DFT results

DFT-r2SCAN gives Cu5AuGa2 in I4/mmm an electronic density of states at the Fermi level N(EF) of 0.29 per eV per atom.

DFT-r2SCAN gives In1 Ti8 in I4/mmm an electronic density of states at the Fermi level N(EF) of 0.92 per eV per atom.

DFT-r2SCAN gives Al2 Co1 Cr1 Rh2 Ti2 in P-4m2 an electronic density of states at the Fermi level N(EF) of 0.20 per eV per atom.

DFT-r2SCAN gives Co3 La8 Ni2 in C2/m an electronic density of states at the Fermi level N(EF) of 0.82 per eV per atom.

DFT-r2SCAN gives Ga3 La2 Pt4 Sn1 in P-4m2 an electronic density of states at the Fermi level N(EF) of 0.49 per eV per atom.

DFT-r2SCAN predicts that Ag2 Au3 Mg2 in C2/m has an electronic density of states at the Fermi level N(EF) of 0.25 per eV per atom.

DFT-r2SCAN gives Pd1 Sc3 Te2 Zr3 in P-62m an electronic density of states at the Fermi level N(EF) of 0.95 per eV per atom.

DFT-r2SCAN gives Ag1 Rh2 Zr2 in P4/mbm an electronic density of states at the Fermi level N(EF) of 0.61 per eV per atom.

DFT-r2SCAN gives ZrTaCu2Ge4 in P4mm an electronic density of states at the Fermi level N(EF) of 0.17 per eV per atom.

DFT-r2SCAN predicts that Mg1 Sc2 Sn3 in C2/c has an electronic density of states at the Fermi level N(EF) of 0.44 per eV per atom.

DFT-r2SCAN predicts that Cd1 Pd2 Sm2 in P4/mbm has an electronic density of states at the Fermi level N(EF) of 0.64 per eV per atom.

DFT-r2SCAN predicts that Pd1 Ti1 Zr1 in Amm2 has an electronic density of states at the Fermi level N(EF) of 1.12 per eV per atom.

DFT-r2SCAN gives Fe1 Hf1 Sn1 in Cmcm an electronic density of states at the Fermi level N(EF) of 0.55 per eV per atom.

DFT-r2SCAN predicts that Na3 Pu2 Se6 V1 in C2/m has an electronic density of states at the Fermi level N(EF) of 0.17 per eV per atom.

DFT-r2SCAN predicts that Mn1 Ta1 in Pm-3m has an electronic density of states at the Fermi level N(EF) of 0.22 per eV per atom.

DFT-r2SCAN predicts that Au1 Si3 Y1 in P2/m has an electronic density of states at the Fermi level N(EF) of 0.25 per eV per atom.

DFT-r2SCAN gives Ge1 S1 Sc2 in R-3m an electronic density of states at the Fermi level N(EF) of 0.20 per eV per atom.

DFT-r2SCAN predicts that Ag2 La3 Mg9 in Immm has an electronic density of states at the Fermi level N(EF) of 0.75 per eV per atom.

DFT-r2SCAN gives As6 Sc1 Y5 in C2/m an electronic density of states at the Fermi level N(EF) of 0.083 per eV per atom.

DFT-r2SCAN gives Ba2In7Ga in P-4m2 an electronic density of states at the Fermi level N(EF) of 0.28 per eV per atom.

DFT-r2SCAN gives Pd4 Y1 Zn3 in R-3m an electronic density of states at the Fermi level N(EF) of 0.41 per eV per atom.

DFT-r2SCAN predicts that TiPS in Immm has an electronic density of states at the Fermi level N(EF) of 0.13 per eV per atom.

DFT-r2SCAN predicts that θ-TaN in P-6m2 has an electronic density of states at the Fermi level N(EF) of 0.027 per eV per atom.

r2SCAN+rVV10 predicts that As2 Ba1 Mg1 in I4/mmm has an electronic density of states at the Fermi level N(EF) of 0.20 per eV per atom.

DFT-r2SCAN gives Mg2 Ni3 P1 in P63/mmc an electronic density of states at the Fermi level N(EF) of 0.58 per eV per atom.

DFT-r2SCAN predicts that Co4 Ga1 Si3 Sr2 in P4mm has an electronic density of states at the Fermi level N(EF) of 0.37 per eV per atom.

DFT-r2SCAN predicts that Ge1 Pt5 Zn2 in Pbam has an electronic density of states at the Fermi level N(EF) of 0.16 per eV per atom.

r2SCAN+rVV10 predicts that MnSbTe4 in C2/m has an electronic density of states at the Fermi level N(EF) of 0.49 per eV per atom.

DFT-r2SCAN gives Al2 Ca1 Sr1 in Cmcm an electronic density of states at the Fermi level N(EF) of 0.41 per eV per atom.

DFT-r2SCAN predicts that Cu3 Fe1 Pd4 in P4/mmm has an electronic density of states at the Fermi level N(EF) of 0.27 per eV per atom.

DFT-r2SCAN predicts that Au3 Ga4 La2 Rh1 in P-4m2 has an electronic density of states at the Fermi level N(EF) of 0.54 per eV per atom.

DFT-r2SCAN gives Bi1 Ge2 La5 in I4/mcm an electronic density of states at the Fermi level N(EF) of 0.77 per eV per atom.